monoclinic Ca3 Ga2 Ge4 O14 [C2, no. 5] | DFT (r2SCAN) (remark: without LO-TO splitting) | top optical phonon 849 cm⁻¹
Ba2CuZrSe5 [Cmc21] | r²SCAN+rVV10 | states at the Fermi level per eV per atom of its element (Ba 5d) 0.052 | states at the Fermi level per eV per atom of its element (Cu 3d) 0.82 | states at the Fermi level per eV per atom of its element (Zr 4d) 0.15 | states at the Fermi level per eV per atom of its element (Se 4p) 0.52
bixbyite-type Pm2O3 | DFT (r2SCAN) | strongest infrared line 259 cm-1 | strongest infrared line's intensity 1787 km/mol | total infrared intensity 4253 km/mol | highest polar longitudinal frequency 575 cm-1
orthorhombic Mn1 Pd2 Si1 [Cmcm, no. 63] | DFT (r2SCAN) | site moments (Pd) 0.11 μB | site moments (Mn) 4.12 μB | site moments (Si) -0.04 μB
Gd0.625Y0.375VO3 [Pnma], random alloy | r²SCAN+U | volume 11.4 Å³ per atom
tetragonal Hf1 Sn1 Y1 [P4/nmm, no. 129] | DFT (r2SCAN) | hydrostatic bulk modulus 82.0 GPa
monoclinic As2 Be1 In2 P2 Sn1 [C2, no. 5] | PET-OMat-S (machine-learned potential) | volume 24.5 Å³ per atom
orthorhombic Pd2 Sb3 Sr2 [Cmcm, no. 63] | r²SCAN+rVV10 | field gradient Vzz (Pd) 1.12 ×10²¹ V/m² | field gradient's asymmetry (Pd) 0.30 | quadrupole coupling size (Pd) 17.8 MHz | highest NQR line (Pd) 5.26 MHz
tetragonal B2 Co5 Ti3 [P4/mbm, no. 127] | DFT (r2SCAN) | field gradient Vzz (B) -0.18 ×10²¹ V/m² | field gradient's asymmetry (B) 0.31 | quadrupole coupling size (B) 0.180 MHz | highest NQR line (B) 0.091 MHz
tetragonal Ag1 Ba2 N1 Ni1 [P4/mmm, no. 123] | SevenNet-0 (machine-learned potential) | lowest optical phonon at the zone centre (negative if imaginary) 39.77 cm⁻¹
tetragonal Sn1 Ti2 [I4/mmm, no. 139] | DFT (r2SCAN) | reflectance (450 nm) 48 % | reflectance (550 nm) 51 % | reflectance (633 nm) 53 % | reflectance (650 nm) 54 %
orthorhombic F3 Mg1 Na1 [Cmcm, no. 63], conduction-band electrons | HSE06 + SOC | Seebeck coefficient at 300 K (doping 1e+18 per cm³) -414 μV/K | Seebeck coefficient at 300 K (doping 1e+19 per cm³) -223 μV/K | Seebeck coefficient at 300 K (doping 1e+20 per cm³) -73 μV/K
tetragonal Hf1 Ir1 Pt1 Zn1 [I-4m2, no. 119] | DFT (r2SCAN) | reflectance (450 nm) 50 % | reflectance (550 nm) 51 % | reflectance (633 nm) 55 % | reflectance (650 nm) 56 %
WC/BeTe(110) | r²SCAN with HSE06 band edges (remark: this method failed a lab check: a barrier's change between two contacts on one III–V crystal; this method failed a lab check: a barrier's change between two nitrides or other such compounds on Si or Ge) | electron barrier 1.65 eV | hole barrier 0.76 eV
orthorhombic Ba2TmCu3O7, (011)-oriented surface, top layer O, then O and TmCu and, on the other side, top layer Ba, then Cu | DFT (r2SCAN) | mean surface energy 1.25 J/m² | mean tensile surface stress averaged over directions 2.3 N/m
tetragonal Ba1 Li1 Mg1 Ru1 Si1 [P4/nmm, no. 129] | DFT (r2SCAN) | density 4.16 g/cm³ | energy above competing phases 63 meV/atom | cohesive energy 3.59 eV/atom | states at Fermi level 0.56 per eV per atom
monoclinic Bi3 La6 Se1 Te2 [C2/m, no. 12] | r²SCAN+rVV10 | volume 34.1 Å³ per atom
cubic Co1 S4 Ti2 [Fd-3m, no. 227] | r²SCAN + SOC | spin magnetisation 0.09 T
zinc-blende GaP [F-43m, no. 216], V_P | hybrid DFT (HSE06) (remark: v_P can rearrange into a lower defect) | metastable transition level above valence band (+3/+2) 0.25 eV | metastable transition level below conduction band (+3/+2) 1.98 eV | metastable transition level above valence band (+2/+1) 0.09 eV | metastable transition level below conduction band (+2/+1) 2.15 eV | metastable transition level above valence band (+1/0) 1.31 eV | metastable transition level below conduction band (+1/0) 0.93 eV
monoclinic Au2 In4 Y1 [P21/m, no. 11] | DFT (r2SCAN) | volume 22.7 Å³ per atom
tetragonal Al3 Be2 Co3 Ni2 Rh6 [P4/mmm, no. 123], double counting: fixed, kelvin: 600 | PBEsol+DMFT at 600 K with a fixed double counting | magnetic ions' share of the states at the poorer edge of the gap by DMFT, taken as 0 if there is no gap or a wide band sets it 0.00 %
monoclinic Mn1 O7 P2 Sr1 [P21/c, no. 14], for T = 300 K | r²SCAN+U | lattice thermal conductivity within one 100 nm grain (a) 2.0 W/(m K) | lattice thermal conductivity within one 100 nm grain (b) 1.8 W/(m K) | lattice thermal conductivity within one 100 nm grain (c) 1.4 W/(m K)
monoclinic Al1 Sb5 Zr4 [P21, no. 4] | r²SCAN+rVV10 | net moment 0.00 μB per atom
tetragonal Nb3 O8 Ti1 [P-4m2, no. 115] | r²SCAN, from the optical spectrum | plasma energy of the free electrons 1.99 eV
CeCo2Ge2 [I4/mmm] | DFT (r2SCAN) | nearest neighbours (Co–Ge) 2.34 Å | nearest neighbours (Ce–Co) 3.18 Å
C4H12Br4CuN2 [C2/c] | r²SCAN+rVV10 shifted to the HSE06 gap | calculated onset above band gap 0.01 eV | onset of direct absorption at 10 per μm 2.38 eV | direct absorption at 589 nm 0.99 per μm | efficiency of an ideal solar cell 0.5 μm thick by direct absorption 18.1 %
monoclinic O8 P2 Sr1 Ti1 [C2/c, no. 15] | GW (G0W0@r²SCAN) | calculated least direct gap 5.54 eV | quasiparticle weight at valence top 0.76 | quasiparticle weight at conduction bottom 0.73 | calculated band gap with spin-orbit coupling 5.54 eV | calculated least direct gap with spin-orbit coupling 5.54 eV [experiment: O8 P2 Sr1 Ti1 (phase not stated): optical gap 3.6 eV (UV absorption edge, UV-Vis absorption)]
amorphous Ta48Hf40Si12 oxide | r²SCAN+rVV10 (remark: a learned potential made the glass) | Cahill-Pohl minimum thermal conductivity at 300 K 0.79 W/(m K) | Cahill-Pohl minimum thermal conductivity at high temperature 0.86 W/(m K) | longitudinal speed of sound 4.18 km/s | transverse speed of sound 2.29 km/s
bcc Nb, +1.6% (110) biaxial strain, out-of-plane dimension fixed | rev-vdW-DF2 | density of states within about 0.2 eV of the Fermi level 1.638 states/eV per atom | mean Fermi velocity 5.243 10⁵ m/s | energy relative to the unstrained cell 10.49 meV/atom | mean in-plane stress, positive in tension 5.713 GPa
monoclinic LaBO3 | DFT (r2SCAN) | bulk over shear modulus 2.46 | longitudinal sound speed 5.78 km/s | transverse sound speed 2.96 km/s | mean sound speed 3.32 km/s | Debye temperature 422 K | minimum lattice thermal conductivity 1.2 W/(m K)
C30H22Fe2N4O4 [P-1] | r²SCAN+rVV10 | electron density of states mass 15 m_e | effective density of conduction states at 300 K 1.4e+21 per cm³ | distance to the next conduction band 0.00 eV | hole density of states mass 28 m_e | effective density of valence states at 300 K 3.7e+21 per cm³ | distance to the next valence band 0.01 eV
MgZrHg2 [P4/mmm] | DFT (r2SCAN) | resistivity times mean free path along worst axis 15.4 ×10⁻¹⁶ Ω m²